r2SCAN, harmonic run on C14 Laves phase KAu2 (P6_3/mmc) finished: top of the phonon spectrum by r2SCAN = 164 cm⁻¹, lowest phonon among the waves that double the cell (negative if imaginary) by r2SCAN = 22 cm⁻¹, ratio of the lowest phonon gap's upper edge to its lower (1 if there is no gap) by r2SCAN = 1, root-mean-square displacement of Au along one axis at 0 K by r2SCAN = 0.03727 Å, mean frequency of Au's vibrations by r2SCAN = 73 cm⁻¹, mean force constant of Au by r2SCAN = 72 N/m
r2SCAN, harmonic run on Zr3ZnO (Cmcm) finished: top of the phonon spectrum by r2SCAN = 428 cm⁻¹, lowest phonon among the waves that double the cell (negative if imaginary) by r2SCAN = 58 cm⁻¹, ratio of the lowest phonon gap's upper edge to its lower (1 if there is no gap) by r2SCAN = 1.57, harmonic heat capacity per volume at 298 K by r2SCAN = 2.215 MJ/(m³·K)